Simulation summary

| Compound | Space group | Case | Theory | Surface energy [J/m²] |
|---|---|---|---|---|
| ZnInGaTe4 | I-4 | (110) surface | DFT (r2SCAN) | 0.43 |
| (01-3) triclinic LiAl7Ti8N16 surface | P-1, no. 2 | - | DFT (r2SCAN) | 1.46 |